Simulation summary

DFT-r2SCAN gives orthorhombic Ru4Ga3Ge [Pmmm] a bulk modulus B of 226 GPa.
DFT-PBEsol gives tetragonal Ti2Ru2Co2ZnAl [P-4m2] a bulk modulus B of 212 GPa.
DFT-r2SCAN gives orthorhombic ZnScInS3 [Cmcm] a bulk modulus B of 36 GPa.
DFT-r2SCAN predicts that tetragonal Fe4NiIrSi2 [P-4m2] has a bulk modulus B of 226 GPa.
r2SCAN+U predicts that rhombohedral CrVF6 [R-3] has a bulk modulus B of 39 GPa.
DFT-r2SCAN predicts that tetragonal BaHfN2 [P4/nmm] has a bulk modulus B of 112 GPa.
DFT-r2SCAN predicts that rhombohedral Sc4Pd2Al [R-3m] has a bulk modulus B of 87 GPa.
DFT-PBEsol predicts that tetragonal Hf2ZrTa3Cu2 [I4mm] (remark: doubtful: it relaxed to a cell whose proportions differ from the given one's by over 8%) has a bulk modulus B of 151 GPa.